compound & symmetry & system & method & remark & result & experiment \\
\hline
Fm$\bar{3}$m KCl(100) covered by Fm$\bar{3}$m NbC(100) & - & - & r²SCAN+rVV10 with HSE06 band edges & this method failed a lab check: a barrier's change between two metals on one substrate & electron barrier 1.69 eV; hole barrier 4.90 eV & - \\
Rb$_{2}$LiCuCl$_{6}$ & Fm$\bar{3}$m & - & DFT (r2SCAN) & - & distance to the next valence band of its spin 0.00 eV & - \\
Sr$_{2}$Mo$_{3}$O$_{8}$ & P6$_{3}$mc & - & r²SCAN+U & - & shear modulus 34 GPa; Young's modulus 93 GPa & - \\
TaNi3 & P63/mmc & - & r²SCAN+rVV10 & - & energy of formation -0.3 eV/atom & - \\
BaAgAu$_{4}$Sn$_{2}$ & R$\bar{3}$m & - & DFT (r2SCAN) & - & width of hyperbolic range 0.11 eV; mean interband ε2 from 800 to 2500 nm 43 & - \\
Ta$_{3}$Mn$_{3}$N & I4$_{1}$md & - & DFT (r2SCAN) & - & resistivity times mean free path along worst axis 90.7 ×10⁻¹⁶ Ω m²; spin polarisation of current 53 % & - \\
Mg2HfGeO6 & R3 & R3 order with 46% unlike pairs & DFT-PBEsol & - & calculated band gap 4.0 eV & - \\
NiRh$_{2}$F$_{12}$ & P$\bar{1}$ & - & r²SCAN+U+rVV10 & - & mean electron mass 38.00 m_e & - \\
Li$_{3}$PuS$_{4}$ & P2/c & - & DFT (r2SCAN) & - & energy of formation -1.5 eV/atom & - \\
columbite nickel niobate & - & - & r²SCAN0 & - & calculated least direct gap 5.89 eV & band gap 2.2 eV (columbite-type orthorhombic) \\
V$_{2}$W$_{2}$O$_{11}$ & R$\bar{3}$m & - & MACE-MPA-0+D3(BJ) (machine-learned potential) & - & lowest optical phonon at the zone centre (negative if imaginary) -251.7 cm⁻¹ & - \\
Ba$_{3}$RhCu & P2$_{1}$/m & - & DFT (r2SCAN) & - & field gradient Vzz (Rh) -4.50 ×10²¹ V/m²; field gradient's asymmetry (Rh) 0.49; field gradient Vzz (Cu) -4.67 ×10²¹ V/m²; field gradient's asymmetry (Cu) 0.21; quadrupole coupling size (Cu) 24.8 MHz; highest NQR line (Cu) 12.5 MHz & - \\